DFT results

When EuK4P2S8 (space group Ibam, no. 72) is calculated with r2SCAN+rVV10, the electron density of states mass is 6.0 m_e, the effective density of conduction states at 300 K is 3.7e+20 per cm³, the distance to the next conduction band of its spin is 0.00 eV, the distance to the conduction bottom of the other spin is 0.02 eV, the hole density of states mass is 18 m_e and the effective density of valence states at 300 K is 1.9e+21 per cm³.
We ran r2SCAN+rVV10 on C16H10 (space group P21/c, no. 14) and found that its electron density of states mass is 2.2 m_e, its effective density of conduction states at 300 K is 8e+19 per cm³, its distance to the next conduction band is 0.15 eV, its hole mass is 1.3 m_e, its hole density of states mass is 6.8 m_e and its effective density of valence states at 300 K is 4.4e+20 per cm³.
When Hf2Se3S (space group P-3m1) is calculated with r2SCAN+rVV10, the electron density of states mass is 1.1 m_e, the effective density of conduction states at 300 K is 2.8e+19 per cm³, the distance to the next conduction band is 0.00 eV, the hole mass is 0.52 m_e, the hole density of states mass is 2.0 m_e and the effective density of valence states at 300 K is 7e+19 per cm³.
When Cl8LaTl5 (space group I-4, no. 82) is calculated with r2SCAN+rVV10, the electron density of states mass is 2.6 m_e, the effective density of conduction states at 300 K is 1.1e+20 per cm³, the distance to the next conduction band is 0.09 eV, the hole mass is 1.7 m_e, the hole density of states mass is 4.9 m_e and the effective density of valence states at 300 K is 2.7e+20 per cm³.
We ran r2SCAN+rVV10 on Cl3CuFK2 (space group Amm2, no. 38) and found that its electron density of states mass is 11 m_e, its effective density of conduction states at 300 K is 8.8e+20 per cm³, its distance to the next conduction band of its spin is 2.76 eV, its hole mass is 3.4 m_e, its hole density of states mass is 8.1 m_e and its effective density of valence states at 300 K is 5.8e+20 per cm³.
We ran r2SCAN on MgO5Ti2 (space group Cmc21, no. 36) and found that its electron density of states mass is 4.3 m_e, its effective density of conduction states at 300 K is 2.2e+20 per cm³, its distance to the next conduction band is 0.08 eV, its hole mass is 2.7 m_e, its hole density of states mass is 4.9 m_e and its effective density of valence states at 300 K is 2.7e+20 per cm³.
We ran r2SCAN on CsO7P2Ru (space group C2, no. 5) and found that its electron density of states mass is 9.9 m_e, its effective density of conduction states at 300 K is 7.9e+20 per cm³, its distance to the next conduction band of its spin is 1.46 eV, its distance to the conduction bottom of the other spin is 1.03 eV, its hole mass is 9.6 m_e and its hole density of states mass is 6.1 m_e.
When Ga2STe2 (space group Imm2, no. 44) is calculated with r2SCAN+rVV10, the electron density of states mass is 0.60 m_e, the effective density of conduction states at 300 K is 1.2e+19 per cm³, the distance to the next conduction band is 0.25 eV, the hole mass is 0.61 m_e, the hole density of states mass is 1.1 m_e and the effective density of valence states at 300 K is 2.7e+19 per cm³.
We ran r2SCAN+rVV10 on BaLaSb2Se6 (space group P21/c, no. 14) and found that its electron density of states mass is 1.6 m_e, its effective density of conduction states at 300 K is 4.9e+19 per cm³, its distance to the next conduction band is 0.00 eV, its hole mass is 0.95 m_e, its hole density of states mass is 2.0 m_e and its effective density of valence states at 300 K is 7.1e+19 per cm³.
When O12P3SnTi2 (space group R-3c, no. 167) is calculated with r2SCAN+U, the electron density of states mass is 7.3 m_e, the effective density of conduction states at 300 K is 5e+20 per cm³, the distance to the next conduction band of its spin is 0.00 eV, the distance to the conduction bottom of the other spin is 1.18 eV, the hole mass is 6.9 m_e and the hole density of states mass is 6.1 m_e.
We ran r2SCAN+rVV10 on RbInBiH (space group R3m) and found that its electron density of states mass is 0.052 m_e, its effective density of conduction states at 300 K is 3e+17 per cm³, its distance to the next conduction band is 2.74 eV, its hole mass is 0.44 m_e, its hole density of states mass is 2.3 m_e and its effective density of valence states at 300 K is 8.7e+19 per cm³.
We ran r2SCAN+rVV10 on C10H17N3PbS2 (space group P-1, no. 2) and found that its electron density of states mass is 1.0 m_e, its effective density of conduction states at 300 K is 2.6e+19 per cm³, its distance to the next conduction band is 0.27 eV, its hole mass is 1.0 m_e, its hole density of states mass is 2.2 m_e and its effective density of valence states at 300 K is 8.3e+19 per cm³.